triclinic ZnInAlTeSe<sub>3</sub> (No. 1) by r²SCAN+rVV10 and r²SCAN (remark: signs depend on the cell's orientation) → piezoelectric constant e<sub>21</sub> -0.02 C/m2, piezoelectric constant e<sub>22</sub> -0.02 C/m2, piezoelectric constant e<sub>23</sub> 0.01 C/m2, piezoelectric constant e<sub>24</sub> 0.02 C/m2, piezoelectric constant e<sub>25</sub> 0.13 C/m2, piezoelectric constant e<sub>26</sub> -0.02 C/m2
Ag3Sn2Si3P6 (I-43m) by r2SCAN (remark: signs depend on the cell's orientation) → piezoelectric constant e<sub>14</sub> 0.06 C/m2
triclinic BaAg<sub>2</sub>SnTe<sub>3</sub>S (No. 1) by r²SCAN+rVV10 and r²SCAN (remark: signs depend on the cell's orientation) → piezoelectric constant e<sub>11</sub> -0.34 C/m2, piezoelectric constant e<sub>12</sub> 0.02 C/m2, piezoelectric constant e<sub>13</sub> 0.27 C/m2, piezoelectric constant e<sub>14</sub> 0.10 C/m2, piezoelectric constant e<sub>15</sub> -0.16 C/m2, piezoelectric constant e<sub>16</sub> -0.26 C/m2
triclinic BaAg<sub>2</sub>SiSe<sub>3</sub>S (No. 1) by r²SCAN+rVV10 and r²SCAN (remark: signs depend on the cell's orientation) → piezoelectric constant e<sub>21</sub> -0.07 C/m2, piezoelectric constant e<sub>22</sub> 0.16 C/m2, piezoelectric constant e<sub>23</sub> 0.02 C/m2, piezoelectric constant e<sub>24</sub> -0.04 C/m2, piezoelectric constant e<sub>25</sub> -0.02 C/m2, piezoelectric constant e<sub>26</sub> 0.03 C/m2
triclinic BaCu<sub>2</sub>SnSeS<sub>3</sub> (No. 1) by r²SCAN+rVV10 and r²SCAN (remark: signs depend on the cell's orientation) → piezoelectric constant e<sub>21</sub> 0.16 C/m2, piezoelectric constant e<sub>22</sub> -0.11 C/m2, piezoelectric constant e<sub>23</sub> 0.09 C/m2, piezoelectric constant e<sub>24</sub> -0.14 C/m2, piezoelectric constant e<sub>25</sub> 0.04 C/m2, piezoelectric constant e<sub>26</sub> 0.08 C/m2
triclinic Al<sub>2</sub>Si<sub>2</sub>O<sub>5</sub>(OH)<sub>4</sub> (No. 1) by r²SCAN+rVV10 and r²SCAN (remark: signs depend on the cell's orientation) → piezoelectric constant e<sub>31</sub> -0.18 C/m2, piezoelectric constant e<sub>32</sub> -0.27 C/m2, piezoelectric constant e<sub>33</sub> -0.73 C/m2, piezoelectric constant e<sub>34</sub> -0.21 C/m2, piezoelectric constant e<sub>35</sub> 0.06 C/m2, piezoelectric constant e<sub>36</sub> 0.07 C/m2
orthorhombic Sn<sub>2</sub>SeS (No. 26) by r²SCAN+rVV10 and r²SCAN (remark: signs depend on the cell's orientation) → piezoelectric constant e<sub>15</sub> -0.07 C/m2, piezoelectric constant e<sub>24</sub> 0.06 C/m2, piezoelectric constant e<sub>31</sub> 0.06 C/m2, piezoelectric constant e<sub>32</sub> 0.12 C/m2, piezoelectric constant e<sub>33</sub> -0.68 C/m2
rhombohedral Zn<sub>2</sub>InSbO<sub>6</sub> (No. 146) by r2SCAN (remark: signs depend on the cell's orientation) → piezoelectric constant e<sub>11</sub> -0.32 C/m2, piezoelectric constant e<sub>14</sub> -0.05 C/m2, piezoelectric constant e<sub>15</sub> -0.36 C/m2, piezoelectric constant e<sub>22</sub> 0.02 C/m2, piezoelectric constant e<sub>31</sub> -0.89 C/m2, piezoelectric constant e<sub>33</sub> -0.56 C/m2
orthorhombic Ag<sub>5</sub>PS<sub>4</sub>Cl<sub>2</sub> (No. 38) by r2SCAN (remark: signs depend on the cell's orientation) → piezoelectric constant e<sub>15</sub> -0.23 C/m2, piezoelectric constant e<sub>24</sub> -0.45 C/m2, piezoelectric constant e<sub>31</sub> 0.05 C/m2, piezoelectric constant e<sub>32</sub> -0.41 C/m2, piezoelectric constant e<sub>33</sub> -0.13 C/m2
δ-gallium selenide (No. 186) by r²SCAN+rVV10 and r²SCAN (remark: signs depend on the cell's orientation) → piezoelectric constant e<sub>15</sub> 0.01 C/m2, piezoelectric constant e<sub>31</sub> 0.00 C/m2, piezoelectric constant e<sub>33</sub> 0.01 C/m2
rhombohedral calcium gadolinium oxide (Ca<sub>3</sub>Gd<sub>4</sub>O<sub>9</sub>) (No. 146) by r²SCAN and HSE06 (remark: signs depend on the cell's orientation) → piezoelectric constant e<sub>11</sub> 0.08 C/m2, piezoelectric constant e<sub>14</sub> 0.03 C/m2, piezoelectric constant e<sub>15</sub> -0.50 C/m2, piezoelectric constant e<sub>22</sub> -0.38 C/m2, piezoelectric constant e<sub>31</sub> 0.19 C/m2, piezoelectric constant e<sub>33</sub> -0.08 C/m2
CoMnS2 (P-4m2) by r²SCAN+U+rVV10 and HSE06 (remark: signs depend on the cell's orientation) → piezoelectric constant e<sub>15</sub> 0.21 C/m2, piezoelectric constant e<sub>31</sub> 0.29 C/m2